Computed values

Compound  Symmetry  System  Functional  Remark  Result
Pb2TeO6  No. 163  -  DFT-r2SCAN  -  electron effective mass in the ab plane 0.43 mₑ; electron m* (∥ c) 0.51 mₑ
La2HgO4  No. 12  -  DFT-HSE06  -  calculated band gap Eg 3.80 eV
melt-quenched amorphous B2C3 (mass density 2.356 g cm⁻³)  -  -  r²SCAN+rVV10  a learned potential made the glass  elastic modulus (E) 284.625 GPa; mean coordination number 3.700; average bond length d_avg 1.586 Å; energy of formation 0.426 eV/atom; P -1.184 GPa
melt-quenched amorphous indium tin zinc gallium oxide (Sn/(In+Sn+Zn+Ga) = 0.24, Zn/(In+Sn+Zn+Ga) = 0.2, Ga/(In+Sn+Zn+Ga) = 0.1)  -  -  r²SCAN+rVV10  a learned potential made the glass  κ_min (Cahill-Pohl, 300 K) 0.90 W m-1 K-1; Cahill–Pohl κ_min in the high-temperature limit 1.0 W m-1 K-1; longitudinal sound velocity 4.98 km s⁻¹; S-wave velocity 2.47 km s⁻¹
LaCoC  P21/c  (010) surface, 12.5 Å film  DFT (LDA)  -  electron work function 2.80 eV
CsKNa2Te2  No. 99  -  DFT-HSE06  -  unit-cell edge length a 5.206 Å; cell parameter along the c axis 8.476 Å; theoretical density 3.420 g/cm3; avg. NN distance rNN 3.362 Å; distance from potassium to the closest atom in its first coordination shell 3.814 Å; longest K bond length in the first coordination shell 3.885 Å
Zr2AgAl  No. 123  uniaxially strained by +1.5% along [110]  AM05  -  Fermi-surface average of vF 3.601 10⁵ m/s; strain-induced change in total energy 1.443 meV per atom; stress along the uniaxial loading direction (positive for tension) 1.674 GPa
LaNiSn  No. 12  -  DFT-r2SCAN  -  real part of the dielectric constant at a wavelength of 633 nm 2.9; ε2 at 633 nm 15
Ru2CuPtO8  Immm  -1% biaxial strain in the (100) plane  DFT-r2SCAN  -  softest optical mode frequency at q = 0 (negative if unstable) 46.88 1/cm
Pd3Te2  No. 63  -  PBEsol + spin-orbit coupling  -  superconducting gap Δ 0.41 meV; relative spread of the superconducting gap 44 %; London length λL 58 nm; coherence length in the superconducting state 150 nm; γ (with electron-phonon mass enhancement) 11 mJ/(K² mol of formula units); density of states at the Fermi level for both spins 0.57 per eV per atom
Ge  -  interstitial H diffusion, q=+1  DFT-HSE06  -  migration barrier for 3D diffusion 0.59 eV
C3H5N4NaO6  P21/c  -  r²SCAN+rVV10  -  intralayer electron effective mass 15 mₑ; electron density-of-states effective mass 17 mₑ; effective density of states at the conduction band edge at 300 K 1.8e+21 per cm³; energy distance from the lowest conduction band to the next 0.00 eV; effective mass of holes 3.2 mₑ; in-plane hole effective mass 2.1 mₑ
Cs3ScSe3  C2/m  -  r²SCAN+rVV10  -  energy above the ground-state hull 0.0 meV per atom; atomization energy per atom 3.75 eV/atom; theoretical density 3.95 g/cm3
AgPt5  No. 12  -  BLYP  -  calculated band gap Eg 0.00 eV
BaCu2SnGe  No. 129  -  DFT-r2SCAN  -  Fermi-level density of states g(EF) in the presence of SOC 0.48 per eV per atom
Cu2Sb/c-BN(001) contact  -  -  DFT-r2SCAN  -  specific interfacial energy 4.73 J/m²